Computed values

crystal & symmetry & case & theory & remark & result \\
\hline
orthorhombic V$_2$O$_3$F & Amm2, #38 & at T = 600 K & r2SCAN+U & - & lattice thermal conductivity 7.9 W m-1 K-1; lattice thermal conductivity without isotope scattering 7.9 W m-1 K-1; κ$_{lat}$ (grain size 100 nm) 6.4 W m-1 K-1; thermal diffusivity α (lattice only) 2.2 mm²/s; volumetric heat capacity at constant volume 3.67 MJ/(m³ K); heat-capacity-weighted phonon–phonon linewidth in per cent of frequency 2.8 \\
cubic Ba$_2$ScIrO$_6$ (barium scandium iridium oxide) & Fm$\bar{3}$m, #225 & at T = 600 K & r2SCAN & - & lattice thermal conductivity 4.2 W m-1 K-1; lattice thermal conductivity without isotope scattering 4.3 W m-1 K-1; κ$_{lat}$ (grain size 100 nm) 3.2 W m-1 K-1; thermal diffusivity α (lattice only) 1.5 mm²/s; volumetric heat capacity at constant volume 2.90 MJ/(m³ K); heat-capacity-weighted phonon–phonon linewidth in per cent of frequency 4.1 \\
Ruddlesden–Popper Ba$_3$Sn$_2$O$_7$ & - & at T = 300 K & r2SCAN & - & lattice thermal conductivity 5.3 W m-1 K-1; lattice thermal conductivity without isotope scattering 5.3 W m-1 K-1; κ$_{lat}$ (grain size 100 nm) 3.5 W m-1 K-1; thermal diffusivity α (lattice only) 2.3 mm²/s; volumetric heat capacity at constant volume 2.25 MJ/(m³ K); heat-capacity-weighted phonon–phonon linewidth in per cent of frequency 2.3 \\
orthorhombic Hf$_5$Ge$_4$ (hafnium germanide) & Pnma, #62 & at T = 600 K & r2SCAN & metallic, and in good metals electrons carry most of the heat; the lattice part leaves out scattering by electrons, so may be too high & lattice thermal conductivity along the a axis 1.9 W m-1 K-1; lattice thermal conductivity along [010] 1.8 W m-1 K-1; c-axis phonon thermal conductivity k$_{ph}$ 1.7 W m-1 K-1 \\
tetragonal bismuth oxychloride & P4/nmm, #129 & at T = 600 K & r2SCAN+rVV10 & - & lattice thermal conductivity 2.0 W m-1 K-1; lattice thermal conductivity without isotope scattering 2.0 W m-1 K-1; κ$_{lat}$ (grain size 100 nm) 1.7 W m-1 K-1; thermal diffusivity α (lattice only) 0.91 mm²/s; volumetric heat capacity at constant volume 2.16 MJ/(m³ K); heat-capacity-weighted phonon–phonon linewidth in per cent of frequency 7.0 \\
orthorhombic Ba$_2$Sr$_2$Y$_2$Cu$_6$O$_{13}$ & Fmm2, #42 & at T = 300 K & r2SCAN & - & lattice thermal conductivity along the a axis 2.6 W m-1 K-1; lattice thermal conductivity along [010] 2.6 W m-1 K-1; c-axis phonon thermal conductivity k$_{ph}$ 1.1 W m-1 K-1 \\
ScTaO4 & Pnc2 & at 600 K & r2SCAN & - & lattice thermal conductivity along the a axis 4.7 W m-1 K-1; lattice thermal conductivity along [010] 5.0 W m-1 K-1; c-axis phonon thermal conductivity k$_{ph}$ 4.2 W m-1 K-1 \\
tetragonal ordered In$_{0.5}$Al$_{0.5}$N & I$\bar{4}$2d, #122 & at T = 600 K & r2SCAN & - & lattice thermal conductivity 22 W m-1 K-1; lattice thermal conductivity without isotope scattering 22 W m-1 K-1; κ$_{lat}$ (grain size 100 nm) 9.4 W m-1 K-1; thermal diffusivity α (lattice only) 7.5 mm²/s; volumetric heat capacity at constant volume 2.93 MJ/(m³ K); heat-capacity-weighted phonon–phonon linewidth in per cent of frequency 0.89 \\